Computed values

In1 S6 Se2 Ti5 (#12); r2SCAN meta-GGA; band centre from the Fermi level (filled shells, Se 4p) -3.42 eV; electrons per atom (filled shells, S 3p) 4.6; band centre from the Fermi level (filled shells, S 3p) -4.26 eV
As2 La6 P3 Se1 (#12); r²SCAN+rVV10; band centre from the Fermi level (filled shells, As 4p) -2.12 eV; electrons per atom (filled shells, P 3p) 3.9; band centre from the Fermi level (filled shells, P 3p) -2.31 eV; electrons per atom (filled shells, Se 4p) 4.5; band centre from the Fermi level (filled shells, Se 4p) -3.88 eV
Bi3 In3 Sr1 (#11); r²SCAN+rVV10; band centre from the Fermi level (filled shells, Bi 6p) -2.69 eV
AuAlTe (C2/m); r²SCAN+rVV10; band centre from the Fermi level (filled shells, Te 5p) -3.59 eV
MnInCrSe3 (Cmcm); r2SCAN meta-GGA; band centre from the Fermi level (filled shells, Cr 3d) -2.26 eV; electrons per atom (filled shells, Se 4p) 4.7; band centre from the Fermi level (filled shells, Se 4p) -3.24 eV
Cd1 Ce2 Rb3 S6 (#12); r²SCAN+rVV10; band centre from the Fermi level (filled shells, Cd 4d) -8.38 eV; electrons per atom (filled shells, S 3p) 4.9; band centre from the Fermi level (filled shells, S 3p) -2.34 eV